Calculated properties

Pd-In-Al compound Pd5InAl in P4/mmm, no. 123
functional: DFT (r2SCAN)
energy above hull (E_hull): 87 meV per atom
cohesive energy of the solid: 4.34 eV atom⁻¹
DOS at the Fermi level: 0.31 per eV per atom
band-structure Sommerfeld coefficient γ_band: 5.11 mJ/(mol K²)
calculated density: 9.95 g cm⁻³

Rh6IrPd in P4/mmm
functional: DFT (r2SCAN)
energy above hull (E_hull): 31 meV per atom
cohesive energy of the solid: 5.46 eV atom⁻¹
DOS at the Fermi level: 1.12 per eV per atom
band-structure Sommerfeld coefficient γ_band: 21.12 mJ/(mol K²)
calculated density: 13.67 g cm⁻³
DFT+SOC formation energy: 0.015 eV atom⁻¹

Pd-In-Bi compound Pd5InBi2 in I4/mmm, no. 139
functional: DFT (r2SCAN)
energy above hull (E_hull): 108 meV per atom
cohesive energy of the solid: 3.73 eV atom⁻¹
DOS at the Fermi level: 0.33 per eV per atom
band-structure Sommerfeld coefficient γ_band: 6.24 mJ/(mol K²)
calculated density: 11.85 g cm⁻³
DFT+SOC formation energy: -0.252 eV atom⁻¹

Sc-Ir-Zn-Ga compound Sc4IrZn2Ga in R-3m, no. 166
functional: DFT (r2SCAN)
energy above hull (E_hull): 0.0 meV per atom
cohesive energy of the solid: 4.32 eV atom⁻¹
DOS at the Fermi level: 0.50 per eV per atom
band-structure Sommerfeld coefficient γ_band: 9.36 mJ/(mol K²)
calculated density: 6.64 g cm⁻³
DFT+SOC formation energy: -0.691 eV atom⁻¹